SrBa3Ra2Se6 (space group Cm)
functional: PET-MAD-S 1.6 (machine-learned potential)
transverse speed of sound in a polycrystal: 2.087 km/s
elastic Debye temperature: 207.4 K

BaInGeF (space group P4/nmm), holes
functional: HSE06 with spin–orbit coupling
Seebeck coefficient at 600 K (doping 1e+18 per cm³): 5 μV/K
Seebeck coefficient at 600 K (doping 1e+19 per cm³): 6 μV/K
Seebeck coefficient at 600 K (doping 1e+21 per cm³): 28 μV/K

V2Ti4O9 (space group Cc)
functional: r²SCAN+U
mean Bader basin volume (Ti): 7.6 Å³
mean Bader basin volume (V): 9.3 Å³
mean Bader basin volume (O): 12.2 Å³

PuMgRbCl6 (space group P-31c)
functional: r²SCAN+rVV10
nearest neighbours (Mg–Cl): 2.51 Å
nearest neighbours (Pu–Cl): 2.73 Å
nearest neighbours (Rb–Cl): 3.23 Å